Calculations on the (111) surface of GdPt4In (F-43m) (ending in half a plane of In over Pt and, on the other side, ending in half a plane of In over 3 Pt) with r²SCAN yield a γ_avg of 1.41 J/m2 and an average of the principal surface stresses (mean of both faces, tension positive) of 1.7 N/m. Calculations on rhombohedral GeAs2Te4 (R-3m, rhombohedral) with r2SCAN+rVV10 yield a B/G ratio of 1.42, a vl of 3.50 km/s, a shear wave velocity of 2.11 km/s, an average elastic wave velocity vm of 2.33 km/s, a Debye temperature (ΘD) of 230 K and a minimum lattice thermal conductivity κ_min of 0.47 W m-1 K-1. With GGA-PBEsol, we obtain for tetragonal BeCdO2 (I-42d, tetragonal) a formation enthalpy of -1.87 eV atom⁻¹. With r²SCAN, we obtain for cubic Ti3TaN (Pm-3m, cubic) a shear modulus G of 96.3 GPa, a Young's modulus E of 247 GPa, a Poisson coefficient of 0.28, a ρ of 7.79 g/cm3, a bulk modulus of 188 GPa and a universal anisotropy factor AU of 0.35.